{"compound": "SrNiRh", "space_group": "Imma, no. 74", "method": "DFT-r2SCAN", "average partial charge on strontium by Bader partitioning [e]": 1.24, "average partial charge on nickel by Bader partitioning [e]": -0.36, "average partial charge on rhodium by Bader partitioning [e]": -0.88}
{"compound": "Pt2SbS4", "space_group": "I41/a, no. 88", "method": "DFT-r2SCAN", "elastic constant C11 [GPa]": 134, "elastic constant C12 [GPa]": 62.7, "elastic constant C13 [GPa]": 55.1, "elastic constant C33 [GPa]": 219, "elastic constant C44 [GPa]": 39.1, "elastic constant C66 [GPa]": 35.2}
{"compound": "CaFeSn2O6", "space_group": "P42/nmc, no. 137", "method": "r2SCAN+U", "per-axis rms displacement of Ca atoms from equilibrium at 298 K [angstrom]": 0.094, "per-axis rms displacement of Fe atoms from equilibrium at 298 K [angstrom]": 0.080, "per-axis rms displacement of Sn atoms from equilibrium at 298 K [angstrom]": 0.055, "per-axis rms displacement of O atoms from equilibrium at 298 K [angstrom]": 0.082}
{"compound": "TlAgCdTe3", "space_group": "Cm", "system": "temperature: 300", "method": "Boltzmann equation in PET-OMat, on a structure that the potential relaxed and DFT didn't", "avg. phonon linewidth/frequency (300 K, BTE, ML potential) [%]": 4.58, "MLIP-BTE fraction of phonon thermal conductivity arising from intermode tunneling at room temperature [%]": 4.12, "MLIP-BTE ratio of four-phonon to total scattering for heat-conducting modes at room temperature [%]": 28.1, "phonon MFP at 50% of cumulative κ_L at room temperature from the Boltzmann transport equation with an MLIP [nm]": 83.5}
{"compound": "Zr6SnSi2", "space_group": "P4/ncc, no. 130", "method": "DFT-r2SCAN", "magnetic moment per atom [μ_B/atom]": 0.00}
{"compound": "Ce6PaS12", "space_group": "R-3, no. 148", "method": "r2SCAN+rVV10", "ΔE_f [eV per atom]": -2.25}
{"compound": "Hf2Ti3CN4", "space_group": "I4mm, no. 107", "method": "HSEsol", "near-Fermi-level density of states (DOS, window half-width ≈ 0.2 eV) [states/eV per atom]": 0.309}
{"compound": "SrCd3S4", "space_group": "P4/mmm", "method": "r2SCAN+D3(BJ)", "volume per atom [A^3/atom]": 21.8}
{"compound": "Sr3Ti2O5F4", "space_group": "I4/mmm", "system": "(101) surface, ending in F over TiO, from the bulk band edges", "method": "DFT-HSE06", "VBM depth below vacuum [eV]": 7.32}
{"compound": "Cd0.375Mg0.625GeAs2", "space_group": "I-42d, no. 122", "system": "statistically disordered mixed crystal", "method": "DFT-HSE06", "theoretical E_g [eV]": 1.17}
{"compound": "Ca2SnO4", "space_group": "Pnma", "method": "DFT-PBEsol", "directionally averaged hole effective mass (harmonic mean) [m0]": 1.177}
{"compound": "K2AgCl2F2", "space_group": "Cmce", "method": "DFT-r2SCAN", "separation of the two highest valence bands in the VBM spin channel [eV]": 0.00}
{"compound": "RbMgCrBr6", "space_group": "P312", "method": "M08-HX", "maximum spin magnetic moment on a single atom [Bohr magnetons]": 3.184}
{"compound": "rhombohedral perovskite LAO", "expt.": "band gap = 5.6 eV (perovskite)", "method": "DFT-PBEsol", "theoretical E_g [eV]": 3.94}
{"compound": "PuVCl5", "space_group": "P21/m, no. 11", "method": "r2SCAN+U+rVV10", "shortest V–Cl distance [angstrom]": 2.49, "shortest Pu–Cl distance [angstrom]": 2.69}
{"compound": "ordered AlSb0.75As0.25", "space_group": "P-43m, no. 215", "system": "hole carriers", "method": "r2SCAN + spin-orbit coupling", "remark": "The undoped crystal's own electrons and holes change the coefficient by 10 μV/K or more up to 10¹⁸ per cm³ at 900 K, and the second set's often at heavier doping and lower temperature too. Those values hang on the gap, and on giving electrons and holes the same relaxation time. r2SCAN usually makes a gap too narrow. HSE06 gives these bands a gap of 1.23 eV", "peak τ-scaled power factor σS²/τ at room temperature [×10¹⁰ W/(m K² s)]": 5.7, "peak τ-scaled power factor σS²/τ at 600 K [×10¹⁰ W/(m K² s)]": 20, "peak τ-scaled power factor σS²/τ at 900 K [×10¹⁰ W/(m K² s)]": 43}